DFT results

We ran r²SCAN+U on Ca2NpVO6 [P21/c, No. 14] and found that its O 2p orbital occupancy per atom is 4.9 and its occupied O 2p band center relative to the valence band maximum is -3.92 eV. We ran r²SCAN+rVV10 on In3SnSe4 [I4/mmm, No. 139] and found that its Se 4p orbital occupancy per atom is 4.4 and its occupied Se 4p band center relative to the Fermi level is -3.79 eV. When Y6Fe2Bi [Immm, No. 71] is calculated with r²SCAN, the Bi 6p orbital occupancy per atom is 3.8 and the occupied Bi 6p band center relative to the Fermi level is -3.15 eV. When Pb4I3Br5 [P3m1] is calculated with r²SCAN+rVV10, the Pb 6s orbital occupancy per atom is 2.0, the occupied Pb 6s band center relative to the valence band maximum is -6.60 eV, the Pb 6p orbital occupancy per atom is 1.5, the I 5p orbital occupancy per atom is 5.2, the occupied I 5p band center relative to the valence band maximum is -1.23 eV and the Br 4p orbital occupancy per atom is 5.4. When Ba2Pb2YCu3O8 [P2221, No. 17] is calculated with r²SCAN+U, the Ba 5p orbital occupancy per atom is 5.9, the occupied Ba 5p band center relative to the valence band maximum is -11.29 eV, the Pb 6s orbital occupancy per atom is 1.7, the occupied Pb 6s band center relative to the valence band maximum is -6.33 eV, the Pb 6p orbital occupancy per atom is 1.3 and the occupied Pb 6p band center relative to the valence band maximum is -2.90 eV. When SrRh4P2 [P42/mnm, No. 136] is calculated with r²SCAN, the Rh 4d orbital occupancy per atom is 8.4, the occupied Rh 4d band center relative to the Fermi level is -2.80 eV, the P 3p orbital occupancy per atom is 3.6 and the occupied P 3p band center relative to the Fermi level is -4.81 eV. We ran r²SCAN+rVV10 on Rb4PoS [R-3m, No. 166] and found that its Rb 4p orbital occupancy per atom is 6.0, its occupied Rb 4p band center relative to the valence band maximum is -11.11 eV, its Po 6p orbital occupancy per atom is 5.3, its occupied Po 6p band center relative to the valence band maximum is -0.28 eV, its S 3p orbital occupancy per atom is 5.4 and its occupied S 3p band center relative to the valence band maximum is -0.67 eV. When La2Pd2O5 [P42/m, No. 84] is calculated with r²SCAN, the La 5d orbital occupancy per atom is 1.2, the occupied La 5d band center relative to the valence band maximum is -3.26 eV, the La 4f orbital occupancy per atom is 0.2, the occupied La 4f band center relative to the valence band maximum is -2.17 eV, the Pd 4d orbital occupancy per atom is 8.6 and the occupied Pd 4d band center relative to the valence band maximum is -2.27 eV.